Simulation summary

Na3Mg(CO3)(PO4) (space group P21/m)
functional: DFT (r2SCAN)
relative change in cell parameter a (%) for a relative volume change of 1%: 0.46
percentage b-axis strain at 1% volumetric strain: 0.38
Δc/c (%) per 1% ΔV/V: 0.15

Ca3Au9Sn2 (space group Immm)
functional: DFT (r2SCAN)
maximum ρλ over the transport axes: 24.3 ×10⁻¹⁶ Ω m²

Hf4N (space group Pm-3m), (100) slab
functional: DFT (r2SCAN)
surface energy σ: 1.81 J/m²

ScAl4Sb3P2 (space group P1)
functional: DFT-LDA
effective mass of electrons: 0.54 m_0

K3AgZn2Se4 (space group Cm)
functional: DFT (PBEsol)
average volume per atom: 26.7 Å³/atom

CaTaNbO6 (space group P-31c)
functional: DFT (r2SCAN)
electron density-of-states effective mass: 9.1 m_0
effective DOS N_c (T = 300 K): 6.9e+20 cm⁻³
energy separation to the next conduction band: 0.00 eV
m_h*: 3.6 m_0
DOS effective mass m*_DOS (holes): 9.5 m_0
valence-band effective DOS at 300 K: 7.4e+20 cm⁻³

BaMgO2 (space group P3121), electrons
functional: r2SCAN + spin-orbit coupling
Seebeck coefficient (1e+18 cm⁻³ doping, 600 K): -485 μV/K
Seebeck coefficient (1e+19 cm⁻³ doping, 600 K): -290 μV/K
Seebeck coefficient (1e+20 cm⁻³ doping, 600 K): -118 μV/K

ScNiPdPt (space group Pmmm)
functional: DFT (r2SCAN)
elastic modulus c44: 108 GPa
elastic modulus c55: 98.6 GPa
elastic modulus c66: 95.9 GPa

La2Ni4Ga3Ge (space group P-4m2)
functional: DFT (r2SCAN)
density ρ: 7.63 g/cm3

Y3AgC (space group Pnma)
functional: DFT (r2SCAN)
site-resolved magnetic moment (C): -0.05 μB

Rb2ThI5Br (space group I4mm)
functional: r2SCAN+rVV10
effective mass of electrons: 2.40 m_0

C18H20N6O10 (space group C2)
functional: r2SCAN+rVV10
rigidity modulus: 7.4 GPa
modulus of elasticity: 19.6 GPa
Poisson's ratio: 0.32
density ρ: 1.62 g/cm3
hydrostatic bulk modulus: 16.2 GPa
Ranganathan–Ostoja-Starzewski anisotropy index: 1.7

CsIn4I5 (space group R-3m)
functional: PBEsol0
remark: without LO-TO splitting
ω_max(Γ): 96 cm-1

Tl2BiSbSe4 (space group Imma), 121Sb Mössbauer spectrum
functional: r2SCAN+rVV10
Sb isomer shift relative to InSb: -7.76 mm/s
nuclear quadrupole coupling constant of antimony: -1.07 mm/s
electric field gradient V_zz at Sb: 2.43 ×10²¹ V/m²
EFG asymmetry parameter η at the Sb site: 0.07

In3AlAs4 (space group R3m), +1.6% axial strain in the [11-20] direction
functional: DFT (PBEsol)
lowest optical-branch frequency at the BZ center (negative for an imaginary mode): 35.31 cm-1

TaNb6Sn (space group Pm-3)
functional: DFT (r2SCAN)
Fermi-level DOS including spin-orbit effects: 0.83 per eV per atom

Mn3B4 (space group Immm), calculated at 600 K
functional: DFT (r2SCAN)
remark: metallic, and in good metals electrons carry most of the heat; by PBEsol, their part is 22 W/(m K) at 300 K; the lattice part leaves out scattering by electrons, so may be too high
κ_L,a: 29 W m⁻¹ K⁻¹
κ_ph ∥ b: 23 W m⁻¹ K⁻¹
LTC along the c-axis: 20 W m⁻¹ K⁻¹

Nd2GeBr2 (space group P-3m1)
functional: r2SCAN+rVV10
highest principal lattice thermal conductivity (LTC) at 300 K from an r2SCAN phonon BTE calculation: 7.36 W m⁻¹ K⁻¹

MgGeTe2 (space group R-3m), Li at the Mg position, under the most favorable growth conditions for the defect
functional: r2SCAN+rVV10 with HSE06 band edges
remark: Its formation energy is below zero at every Fermi level, so either the crystal takes up this defect in bulk, or a competing phase that would limit it isn't listed
defect formation energy at the valence band maximum (q = 0): -0.20 eV
defect formation energy at the valence band maximum (q = -1): -0.20 eV

Na5CuO2Se (space group P4/mmm)
functional: DFT (r2SCAN)
electron density-of-states effective mass: 0.58 m_0
effective DOS N_c (T = 300 K): 1.1e+19 cm⁻³
energy separation to the next conduction band: 2.12 eV
m_h*: 4.9 m_0
DOS effective mass m*_DOS (holes): 7.5 m_0
valence-band effective DOS at 300 K: 5.1e+20 cm⁻³

Ca3Pt8Au (space group R3m)
functional: DFT (r2SCAN)
Ca 3d partial density of states at the Fermi level per eV per Ca atom: 0.27
Pt 5d partial density of states at the Fermi level per eV per Pt atom: 0.60
Au 5d partial density of states at the Fermi level per eV per Au atom: 0.063

Pb(OH)Cl (space group Pnma)
functional: r2SCAN shifted to the HSE06 gap
index of refraction along a at a wavelength of 589 nm: 2.07
refractive index at 589 nm for light polarized along b: 2.13
real part of the refractive index for E ∥ c at 589 nm: 2.14

SrAlSbO4 (space group P4/nmm)
functional: DFT (r2SCAN)
density ρ: 4.96 g/cm3
energy above the convex hull of competing phases: 148 meV per atom
E_coh per atom: 5.28 eV per atom

KAu2SbS4 (space group I222)
functional: r2SCAN+rVV10
energy above hull (E_hull): 68 meV per atom
E_coh per atom: 3.37 eV per atom
density ρ: 5.32 g/cm3
ΔH_f (incl. SOC): -0.399 eV per atom